## YAlSi (yttrium aluminum silicide) (No. 63)
DFT (PBE) results
conventional cell volume (Z = 4): 236.3 Å³
volume per atom: 19.69 Å³

## Br1 Ge1 P1 (No. 186)
PBEsol+D3(BJ) results
remark: doubtful: it relaxed to a cell whose proportions differ from the given one's by over 8%
volume of the conventional unit cell: 127.1 Å³
number of atoms in the cell: 6